At the r2SCAN+rVV10 level, K2TlGdI6 [C2] (remark: the magnetic order is undecided) shows a total magnetic moment per atom of 0.70 μB per atom.